Simulation summary

BaSrPt intermetallic in P4/nmm
functional: PET-MAD-S 1.6 (machine-learned potential)
remark: without LO-TO splitting
highest zone-center phonon frequency: 153 cm-1

La2InSn3Al4 intermetallic in Amm2
functional: DFT-r2SCAN
remark: doubtful: it relaxed to a cell whose proportions differ from the given one's by over 8%; without LO-TO splitting
highest zone-center phonon frequency: 300 cm-1

Li4Sr3Si2N6 in C2/m
functional: DFT-r2SCAN
remark: without LO-TO splitting
highest zone-center phonon frequency: 850 cm-1

InGaPBi in P3m1
functional: WC
remark: without LO-TO splitting
highest zone-center phonon frequency: 323 cm-1